Simulation summary

We ran HSE06 on the strontium scandium oxide SrSc2O4 (Pnma) and found that its total spin moment per formula unit is 0.00 μB.